r²SCAN + SOC gives As2CaMn2 (P-3m1, no. 164) a magnetic anisotropy constant of -0.67 MJ/m³ and a magnetic anisotropy energy of -0.23 meV per magnetic atom. r2SCAN meta-GGA predicts that Zr6SnBi (Amm2) has a states at the Fermi level per eV per atom of its element (Zr 4d) of 0.76, a states at the Fermi level per eV per atom of its element (Sn 5s) of 0.011, a states at the Fermi level per eV per atom of its element (Sn 5p) of 0.19, a states at the Fermi level per eV per atom of its element (Bi 6s) of 0.010 and a states at the Fermi level per eV per atom of its element (Bi 6p) of 0.13. r2SCAN meta-GGA predicts that Nb6TaV (Cmmm, no. 65) has a sizes of spin moments (with spin-orbit coupling, V) of 1.66 μB. r2SCAN meta-GGA predicts that Ga4O7Sr (C2/c, no. 15) has a lowest optical phonon at the zone centre (negative if imaginary) of 74.48 cm⁻¹. r²SCAN+rVV10 gives As4Co3Sn3 (P21/c, no. 14) (remark: the magnetic order is undecided) a largest atomic moment of 0.21 μB, a magnetisation of 0.01 T, a size of the spin polarisation at Fermi level of 15 % and a lead of parallel spins over the best other order of 0.0 meV per magnetic atom. r²SCAN + SOC gives ordered CdSe0.2S0.8 (R3m, no. 160) a valence spin splitting of 0.00 meV and a conduction spin splitting of 0.00 meV. r²SCAN+rVV10 gives C28H16Br4N4 (P-1) a computed band gap of 2.00 eV. DFT (PBEsol) gives CuInSSe (Cc) a bulk modulus of 69 GPa. r²SCAN+rVV10 gives HfPu2Rb3Te6 (C2/m, no. 12) a magnetisation of 0.29 T and a spin polarisation at Fermi level of 100 %. r2SCAN meta-GGA gives FeMg2Rh4Sn (P4/mmm, no. 123) a bulk modulus of 170 GPa. r2SCAN meta-GGA gives the 119Sn Mössbauer spectrum of Ca2In5Sn (Pbam) an isomer shift against CaSnO3 or SnO2 (Sn) of 2.41 mm/s, a quadrupole splitting (Sn) of -1.41 mm/s, a field gradient Vzz (Sn) of 16.9 ×10²¹ V/m² and a field gradient's asymmetry (Sn) of 0.12. r2SCAN meta-GGA gives 2H-copper indium oxide (P63/mmc, no. 194) a highest phonon frequency of 723 cm-1, a mean phonon frequency of 311 cm-1, a Debye temperature of the mean phonon frequency of 596 K, a widest phonon gap of 106 cm-1, a zero point energy of 57.8 meV/atom and an isochoric specific heat at 298 K of 0.381 J/(g K). r2SCAN meta-GGA gives In2PSr8 (C2/m, no. 12) an elastic constant (C44) of 11.3 GPa, an elastic constant (C55) of 10.1 GPa, an elastic constant (C66) of 17.0 GPa, an elastic constant (C15) of 2.9 GPa, an elastic constant (C25) of -0.8 GPa and an elastic constant (C35) of 3.2 GPa. r²SCAN+rVV10 with HSE06 band edges gives a hexagonal niobium disilicide (10-11)/scheelite-type SrZnF4(112) Schottky contact (remark: this method failed a lab check: a barrier's change between two metals on one substrate) an electron barrier of 1.87 eV and a hole barrier of 5.78 eV. HSE06 + SOC gives In0.125Ga0.875Sb/InAs on GaSb(001) an electron barrier from the first layer into the second of -0.807 eV, a hole barrier from the first layer into the second of 0.616 eV, a computed first layer's gap of 0.453 eV and a computed second layer's gap of 0.263 eV. r2SCAN meta-GGA predicts that Au2O4PTl (I-42m, no. 121) has a density of 9.599 g/cm³, a mean distance to the nearest neighbour of 1.931 Å, a lattice constant a of 5.820 Å, a lattice constant c of 7.081 Å and a mean distance from the Tl site to its 18 nearest neighbours of 3.223 Å.